First-principles data

Q: What does r²SCAN give for LaSnSi [Cmcm, orthorhombic]?
A: The plasma frequency ω_p is 4.03 eV, the Fermi velocity v_F (rms) is 6.40 ×10⁵ m/s, the ρλ is 21.2 ×10⁻¹⁶ Ω m², the smallest principal plasma frequency is 1.69 eV, the Drude plasma energy (maximum over directions) is 5.31 eV and the ρλ product along the best axis is 12.7 ×10⁻¹⁶ Ω m².

Q: What does r2SCAN+U+rVV10 give for CoSbO2(PO4) [I41/amd, tetragonal]?
A: The formation energy is -1.8 eV atom⁻¹.

Q: What does r²SCAN give for the 193Ir Mössbauer spectrum of Li2IrCuH6 [P-3m1, trigonal]?
A: The Ir isomer shift relative to Ir metal is 0.42 mm/s.

Task: estimate the r²SCAN result for Sr2Lu2O5 [R-3m, rhombohedral] (treated as non-magnetic).
Answer: density 7.66 g/cm³ and cohesive energy E_c 6.36 eV atom⁻¹